Simulation summary

With r2SCAN, we obtain for SnSi2CGe2 in I-4m2 (remark: doubtful) a density of states within about 0.2 eV of the Fermi level of 0.215 states/eV per atom.
With r2SCAN, we obtain for Ge5Si in P3m1 (+1.6% uniaxial strain along [0001]) a lattice constant a of 3.973 Å, a lattice constant c of 9.900 Å, a density of 4.801 g/cm³, a mean distance to the nearest neighbour of 2.437 Å, a shortest distance from Ge to its first shell of neighbours of 2.423 Å and a longest distance from Ge to its first shell of neighbours of 2.487 Å.
Calculations on In4Ga2P5As in P3m1 (+1.5% uniaxial strain along [1-100]) with PBEsol yield a volume of 24.2 Å³/atom.
With TPSS, we obtain for Ba4TaNbO9 in P3c1 a calculated band gap of 3.73 eV.
With r2SCAN, we obtain for ScTa24As16S16 in Pm a net moment of 0.00 μB/atom.
With r2SCAN, we obtain for CsSO3Cl in P2_1/c an energy above hull of 0.0 meV/atom, a cohesive energy of 3.88 eV/atom and a density of 3.26 g/cm³.
Calculations on the 193Ir nuclear gamma resonance (NGR) spectrum of bismuth iridium oxide (BiIrO4) in P2_1/c with r2SCAN yield an isomer shift against Ir metal (Ir) of -0.49 mm/s.
With r²SCAN+D3(BJ)-ATM, we obtain for francium cesium titanium chloride (FrCsTiCl6) in F-43m a lowest optical phonon at the zone centre (negative if imaginary) of 48.97 cm⁻¹, a mean electronic relative permittivity of 3.091, a long-wavelength refractive index (mean over directions) of 1.758 and a birefringence (extraordinary less ordinary index) of 0.000.
With r2SCAN, we obtain for potassium calcium arsenide (KCaAs) in P4/nmm a density of 2.56 g/cm³, an energy above competing phases of -70 meV/atom and a cohesive energy of 2.97 eV/atom.
Calculations on lutetium cobalt boride (Lu2CoB6) in Pbam with r²SCAN with spin–orbit coupling yield an orbital moments (spins along b, Co) of 0.049 μB.
With r2SCAN, we obtain for InSb4F13 in I-4 a volume of 16.6 Å³/atom.
Calculations on KNa2YCl6 in R3 with HSE06 yield a calculated band gap of 6.95 eV.
Calculations on ScMgZn2 intermetallic in Cmcm with r2SCAN yield a quadrupole coupling size (Mg) of 5.16 MHz, a highest NQR line (Mg) of 1.53 MHz, a field gradient Vzz (Zn) of -3.47 ×10²¹ V/m², a field gradient's asymmetry (Zn) of 0.56, a quadrupole coupling size (Zn) of 10.2 MHz and a highest NQR line (Zn) of 2.91 MHz.
Calculations on scandium aluminum nitride (ScAlN2) in R3m with PBEsol yield a volume of 12.3 Å³/atom.
Calculations on BaCaSnBi intermetallic in Pmmm with r2SCAN yield a volume of 34.0 Å³/atom.
With r2SCAN, we obtain for Th2Cd3Pb3 intermetallic in Pmmm a calculated band gap of 0.00 eV.
With r2SCAN, we obtain for magnesium iridium aluminum boride (Mg2Ir5AlB2) in P4/mbm a volume of 12.9 Å³/atom.
With r²SCAN with HSE06 band edges, we obtain for Mg on Lu's site in Lu2Sn2O7 in Fd-3m a zero phonon line (electron capture at charge 0) of 3.62 eV, a relaxation energy (electron capture at charge 0) of 1.05 eV, a mean phonon energy (electron capture at charge 0) of 51 meV, a lower bound on the Huang Rhys factor (electron capture at charge 0) of 20.6, a classical barrier to nonradiative capture (electron capture at charge 0) of 1.56 eV and an emission peak if radiative (electron capture at charge 0) of 2.56 eV.
With r²SCAN with spin–orbit coupling, we obtain for CaSc2Se4 in P2/m (remark: The undoped crystal's own electrons and holes change the coefficient by 10 μV/K or more up to 10¹⁸ per cm³ at 900 K, and the second set's often at heavier doping and lower temperature too. Those values hang on the gap, and on giving electrons and holes the same relaxation time. r2SCAN usually makes a gap too narrow. HSE06 gives these bands a gap of 1.42 eV) a undoped conductivity over relaxation time (600 K) of 0.00057 ×10¹⁸ per Ω m s and a undoped conductivity over relaxation time (900 K) of 0.022 ×10¹⁸ per Ω m s.
With r²SCAN with spin–orbit coupling, we obtain for holes in the valence band of yttrium silver silicide (YAgSi) in P-62m (remark: The undoped crystal's own electrons and holes change the coefficient by 10 μV/K or more up to 10²⁰ per cm³ at 300 K, up to 10²¹ at 600 K and up to 10²¹ at 900 K, and the second set's often at heavier doping and lower temperature too. Those values, of which some even have their sign reversed, hang on the overlap, and on giving electrons and holes the same relaxation time. r2SCAN can close a real gap. HSE06 gives these bands no gap) a Seebeck coefficient at 900 K (doping 1e+18 per cm³) of -5 μV/K, a Seebeck coefficient at 900 K (doping 1e+19 per cm³) of -5 μV/K, a Seebeck coefficient at 900 K (doping 1e+20 per cm³) of 2 μV/K and a Seebeck coefficient at 900 K (doping 1e+21 per cm³) of 57 μV/K.
Calculations on CdGaAlTe4 in I-4 with r²SCAN+rVV10 yield an energy of formation of -0.50 eV/atom.
With r²SCAN+SOC, we obtain for Co2Fe3 intermetallic in C2/m (+2.4% biaxial strain in the (001) plane) a net moment of 2.41 μB/atom.
Calculations on Mg3Y3IrPt2 intermetallic in P-62m with HISS yield a density of states within about 0.2 eV of the Fermi level of 0.528 states/eV per atom.
With r2SCAN, we obtain for Y2CuZn intermetallic in P4/mmm a states at the Fermi level of 0.62 per eV per atom.